Crystal & Space group & Functional & Hole density of states mass [m_e] & Effective density of valence states at 300 K [per cm³] & Distance to the next valence band [eV] \\
\hline
Dy(H$_2$PO$_2$)$_3$ & C2/m & r2SCAN+rVV10 & 4.5 & 2.4e+20 & 0.07 \\
C$_4$H$_6$Ag$_2$Mo$_4$N$_6$O$_{13}$ & P$\bar{1}$ & r2SCAN+rVV10 & 8.2 & 5.9e+20 & 0.11 \\